First-principles data

At the Boltzmann equation in r²SCAN level, Y2HgO4 [P-3m1] (temperature: 300) shows a directionally averaged lattice contribution to the thermal conductivity at 300 K (DFT, r2SCAN) of 6.48 W/mK, a worst-direction phonon thermal conductivity k_ph at 300 K (Boltzmann transport, r2SCAN) of 6.25 W/mK, a r2SCAN Boltzmann-transport lattice thermal conductivity anisotropy (highest/lowest direction) at 300 K of 1.06, an average phonon linewidth-to-frequency ratio at 300 K from the Boltzmann transport equation with r2SCAN of 2.16 % and an off-diagonal share of the lattice thermal conductivity at 300 K from r2SCAN Boltzmann transport of 2.34 %.
According to Boltzmann equation in r²SCAN, chalcopyrite CdSnP2 [I-42d] (temperature: 300) has a directionally averaged lattice contribution to the thermal conductivity at 300 K (DFT, r2SCAN) of 17.11 W/mK, a worst-direction phonon thermal conductivity k_ph at 300 K (Boltzmann transport, r2SCAN) of 16.88 W/mK, a r2SCAN Boltzmann-transport lattice thermal conductivity anisotropy (highest/lowest direction) at 300 K of 1.04, an average phonon linewidth-to-frequency ratio at 300 K from the Boltzmann transport equation with r2SCAN of 0.48 % and an off-diagonal share of the lattice thermal conductivity at 300 K from r2SCAN Boltzmann transport of 0.60 %. As measured, it has a thermal conductivity of 14 W/(m K) (chalcopyrite, 300 K).